Calculated properties

brannerite-type cadmium metavanadate (C2/m)
functional: r2SCAN meta-GGA
C44: 49.9 GPa
C55: 41.7 GPa
C66: 56.6 GPa
C15: -7.2 GPa
C25: -22.2 GPa
C35: -29.7 GPa

Al5Ir4 (P-1)
functional: HSE06 hybrid DFT
volume: 14 Å^3/atom